Simulation summary

| compound | symmetry | functional | result |
|---|---|---|---|
| WO(PO4) | No. 15 | r2SCAN+U | unit-cell volume (28 atoms) 345.5 Å³ |
| Hg2TeS | No. 166 | CHGNet 0.3.0 (machine-learned potential) | volume of the unit cell (hexagonal axes) 306.9 Å³; number of atoms in the cell 12; volume per atom 25.58 Å³ |
| Ag2SbPS4 | C2/m | PET-OMAD-S (machine-learned potential) | cell volume (Z = 2) 295.7 Å³ |
| AuGe4 | No. 68 | r2SCAN meta-GGA | unit cell volume 380.8 Å³; number of formula units Z 4 |
| LiAuH2 | No. 166 | DFT (PBEsol) | unit cell volume (hexagonal axes) 121.1 Å³; number of atoms in the cell 12 |
| NiFe | P4/nmm | MACE-MPA-0 (machine-learned potential) | cell volume V (4 atoms) 46.09 Å³ |
| SrV2O6 | P-31m | MACE-MPA-0 (machine-learned potential) | volume of the unit cell 120.7 Å³; number of formula units Z 1; volume per atom 13.41 Å³ |
| Zr3TaC2 | No. 164 | MACE-MPA-0 (machine-learned potential) | unit cell volume 194.2 Å³; number of atoms in the cell 12; volume per atom 16.18 Å³ |